First-principles data

In the lab, MgAl2O4 (Fd-3m) shows a thermal conductivity of 14.6 W/(m K) (spinel, 300 K). DFT-PBEsol gives MgAl2O4 spinel in Fd-3m (temperature: 300) a largest eigenvalue of the κl tensor at 300 K (Peierls–Boltzmann equation, DFT-PBEsol) of 33.25 W m-1 K-1, a PBEsol-BTE mean phonon thermal conductivity at 300 K neglecting phonon-isotope scattering of 33.63 W m-1 K-1, a PBEsol-BTE ratio of four-phonon to total scattering for heat-transporting modes at T = 300 K of 2.8 %, a PBEsol BTE phonon MFP at 50% thermal conductivity accumulation at 300 K of 84.5 nm, a κL along a at 300 K (PBEsol, phonon BTE) of 33.25 W m-1 K-1 and a b-axis lattice thermal conductivity κ_lat at 300 K (PBEsol, phonon BTE) of 33.25 W m-1 K-1.
DFT-PBEsol gives yttrium tungstate in P-1 (temperature: 300) a largest eigenvalue of the κl tensor at 300 K (Peierls–Boltzmann equation, DFT-PBEsol) of 1.40 W m-1 K-1, a PBEsol-BTE mean phonon thermal conductivity at 300 K neglecting phonon-isotope scattering of 1.28 W m-1 K-1, a PBEsol-BTE ratio of four-phonon to total scattering for heat-transporting modes at T = 300 K of 13.9 %, a PBEsol BTE phonon MFP at 50% thermal conductivity accumulation at 300 K of 5.2 nm, a κL along a at 300 K (PBEsol, phonon BTE) of 1.27 W m-1 K-1 and a b-axis lattice thermal conductivity κ_lat at 300 K (PBEsol, phonon BTE) of 1.38 W m-1 K-1.